Computed values

Within PBE, Cu2AsBr in P3m1 is found to have a cell volume of 85.26 Å³ and a number of atoms in the cell of 4.

Within r2SCAN, TiMo4Co in C2/m is found to have a cell volume (12 atoms) of 180.2 Å³.

LiGaGe in F-43m was studied in vdW-DF-C09, where its cell volume equals 217.1 Å³ and its number of atoms in the cell equals 12.

Within N12, V7Al in Cmmm is found to have a cell volume (Z = 2) of 209.7 Å³.

Within r²SCAN+U, GaZr7Mo8O32 in C2 is found to have a cell volume (Z = 2) of 1010 Å³ and a volume per atom of 10.52 Å³.

Within r²SCAN+rVV10, Dy5Se7 in C2/m is found to have a cell volume of 609.6 Å³, a number of formula units Z of 2 and a volume per atom of 25.40 Å³.

Rh2CuGe in P4/mmm was studied in r2SCAN, where its cell volume equals 52.54 Å³, its number of atoms in the cell equals 4 and its volume per atom equals 13.14 Å³.

Within PET-OMat-S+D3(BJ) (machine-learned potential), PbSi3C4 in P3m1 is found to have a cell volume (8 atoms) of 96.36 Å³ and a volume per atom of 12.04 Å³.

Within PBE+U, LuGdNi8B2 in P6/mmm is found to have a cell volume of 147.6 Å³ and a number of atoms in the cell of 12.

K4BaSnSe2Te2 in Pm was studied in PBEsol, where its cell volume (10 atoms) equals 432.3 Å³ and its volume per atom equals 43.23 Å³.

Within r2SCAN, α-silver antimony sulfide in C2/c is found to have a cell volume (Z = 8) of 776.0 Å³ and a volume per atom of 24.25 Å³.

CuGe2As3 in Cc was studied in PBEsol, where its cell volume equals 523.7 Å³, its number of atoms in the cell equals 24 and its volume per atom equals 21.82 Å³.

InAl(BO3)2 in R-3 was studied in HSE06, where its cell volume (hexagonal axes) equals 273.3 Å³ and its number of atoms in the cell equals 30.

Mg3GeC2N6 in C2/m was studied in PBEsol (remark: doubtful: it relaxed to a cell whose proportions differ from the given one's by over 8%), where its cell volume (24 atoms) equals 280.3 Å³.

La2Zn2AsSbO2 in P4mm was studied in r2SCAN, where its cell volume (8 atoms) equals 161.9 Å³.

AgSbTeSe in R3m was studied in PBEsol, where its cell volume (hexagonal axes) equals 297.6 Å³, its number of formula units Z equals 3 and its volume per atom equals 24.80 Å³.